Calculated properties

V4CrRu [P4/mmm] by PBEsol → unit-cell volume (6 atoms) 75.58 Å³
GeSb4Se4 [P-3m1] by rev-vdW-DF2 → unit cell volume 243.1 Å³, number of formula units Z 1